First-principles data

[DFT-LDA] chalcopyrite copper thiogallate: unit cell volume (Z = 4) = 283.2 Å³, volume per atom = 17.70 Å³